Computed values

Within r²SCAN+rVV10, SnB2O3F2 [#157] is found to have a formation energy of -2.57 eV/atom. ordered PaSb0.5P0.5 [#166] was studied in r2SCAN, where its formation energy equals -1.02 eV/atom. Ru2AlSi2 [P-3m1] was studied in r2SCAN, where its formation energy equals -0.43 eV/atom. Cr3Si11O16Se9 [C2/m] was studied in r²SCAN+rVV10, where its formation energy equals -2.10 eV/atom. Within r²SCAN+rVV10, OsPaSe4 [#10] is found to have a formation energy of -0.83 eV/atom. Within r2SCAN, SnScYI2 [#10] is found to have a formation energy of -1.20 eV/atom. GaSrGe [#187] was studied in r2SCAN, where its formation energy equals -0.61 eV/atom. MgNaBN2 [#129] was studied in r2SCAN, where its formation energy equals -0.81 eV/atom. Within r2SCAN, Be2PH2Cl3 [C2] is found to have a formation energy of -1.00 eV/atom. Within r²SCAN+rVV10, Co3NiO3F2 [#156] is found to have a formation energy of -1.47 eV/atom. Within r2SCAN, Al2CaSi2 [#164] is found to have a formation energy of -0.36 eV/atom. Within r²SCAN+rVV10, CoO(OH) [Fdd2] is found to have a formation energy of -1.29 eV/atom.